Task: estimate the rVV10 result for monoclinic Br2 I2 Pb1 Zn1 [C2/m].
Answer: volume of the unit cell 408.3 Å³ and number of formula units Z 2